Task: estimate the LDA result for FeHfRhTl (space group No. 216).
Answer: unit-cell volume 246.3 Å³, number of atoms in the cell 16 and volume per atom 15.40 Å³

Task: estimate the r2SCAN+rVV10 result for Os3Sc13Te8 (space group No. 118).
Answer: cell volume V 1163 Å³ and number of atoms in the cell 48

Task: estimate the r2SCAN result for Al4C10Zr7 (space group No. 164).
Answer: cell volume V (21 atoms) 262.9 Å³

Q: What does HSE06 give for CGaTi3 (space group No. 63)?
A: The cell volume is 278.1 Å³, the number of atoms in the cell is 20 and the volume per atom is 13.90 Å³.

Task: estimate the PET-OMAD-S (machine-learned potential) result for Al2AsP (space group No. 156).
Answer: unit-cell volume 86.54 Å³ and number of formula units Z 1

Q: What does r2SCAN give for B6HfMg2 (space group No. 65)?
A: The unit cell volume (18 atoms) is 173.5 Å³.

Task: estimate the r2SCAN result for C2LuMn (space group No. 62).
Answer: conventional cell volume (16 atoms) 180.0 Å³ and volume per atom 11.25 Å³

Q: What does r2SCAN give for CNb2Si2Y2 (space group No. 12)?
A: The unit-cell volume is 263.6 Å³ and the number of formula units Z is 2.

Task: estimate the PET-OMat-S (machine-learned potential) result for Al2CuLiS4 (space group No. 82).
Answer: volume of the conventional unit cell (16 atoms) 307.9 Å³

Q: What does PBEsol give for K5H4Br (space group R-3m)?
A: The conventional cell volume (hexagonal axes, 30 atoms) is 742.5 Å³ and the volume per atom is 24.75 Å³.

Q: What does vdW-DF2 give for T′-La2O4Pd (space group No. 139)?
A: The volume of the conventional unit cell is 227.6 Å³ and the number of formula units Z is 2.

Q: What does PBEsol give for AlLiMgZn (space group No. 216)?
A: The cell volume is 269.3 Å³ and the number of atoms in the cell is 16.

Q: What does Stillinger-Weber (force field) give for Cd3HgTe6Zn2 (space group No. 8)?
A: The cell volume (Z = 2) is 766.8 Å³ and the volume per atom is 31.95 Å³.

Task: estimate the HSE06 result for IrNiPt2 (space group No. 47) (remark: doubtful).
Answer: cell volume 57.63 Å³ and number of formula units Z 1

Q: What does PBEsol give for Ag3Se4Zr (space group No. 7)?
A: The cell volume is 405.9 Å³ and the number of formula units Z is 2.

Task: estimate the r2SCAN+rVV10 result for CdSe2 (space group No. 58).
Answer: volume of the conventional unit cell 150.6 Å³, number of atoms in the cell 6 and volume per atom 25.10 Å³

Q: What does PBEsol give for F6GeKLi (space group No. 149)?
A: The unit cell volume (Z = 1) is 130.7 Å³.

Q: What does r2SCAN give for CeHgPd (space group No. 189)?
A: The unit-cell volume is 208.4 Å³ and the number of formula units Z is 3.

Q: What does r2SCAN give for B8Cd2PbZr5 (space group No. 156)?
A: The conventional cell volume is 216.5 Å³ and the number of formula units Z is 1.

Task: estimate the PBEsol result for Ag2Au3Sn (space group No. 155).
Answer: unit cell volume (hexagonal axes) 318.6 Å³ and number of formula units Z 3

Task: estimate the r2SCAN result for Cr2VO5 (space group Cc).
Answer: unit cell volume (32 atoms) 318.4 Å³

Q: What does r2SCAN+U give for Ca8La8Fe8Sn7RuO48 (space group P1)?
A: The unit cell volume is 988.8 Å³, the number of formula units Z is 1 and the volume per atom is 12.36 Å³.

Q: What does PBEsol give for AuCaGe2Pt (space group No. 119)?
A: The volume of the conventional unit cell (10 atoms) is 193.9 Å³.

Task: estimate the r2SCAN result for Ba2GeSiTe6 (space group No. 1).
Answer: unit cell volume 381.4 Å³, number of atoms in the cell 10 and volume per atom 38.14 Å³

Q: What does r2SCAN give for N5Nb3TaTi (space group No. 156)?
A: The cell volume is 106.2 Å³ and the number of formula units Z is 1.

Task: estimate the r2SCAN result for AlOSc3 (space group No. 65).
Answer: cell volume 339.4 Å³ and number of atoms in the cell 20

Q: What does LDA give for IrS2 (space group R-3m)?
A: The unit cell volume (hexagonal axes) is 158.0 Å³ and the number of formula units Z is 3.

Task: estimate the r2SCAN result for Rb2K3NaO2Te (space group Pmm2).
Answer: conventional cell volume 297.4 Å³ and number of atoms in the cell 9

Q: What does r2SCAN give for Si3Sn (space group No. 8)?
A: The volume of the conventional unit cell is 374.2 Å³, the number of formula units Z is 4 and the volume per atom is 23.38 Å³.

Task: estimate the MACE-MPA-0 (machine-learned potential) result for O3RuTi (space group No. 161).
Answer: volume of the unit cell (hexagonal axes) 313.2 Å³, number of atoms in the cell 30 and volume per atom 10.44 Å³

Task: estimate the LDA result for InAl2 (space group I4/mmm).
Answer: unit-cell volume 114.2 Å³ and number of atoms in the cell 6

Task: estimate the r2SCAN result for Al3Ba4BiKZn2 (space group No. 156).
Answer: unit cell volume (11 atoms) 355.7 Å³